formula, symmetry, method, density of states within about 0.4 eV of the Fermi level [states/eV per atom], spin polarisation near the Fermi level [%], largest spin moment on one atom [μB]
CrIr2Ni9, P4/mmm, HSE06 hybrid DFT, 0.393, -30.19, 3.426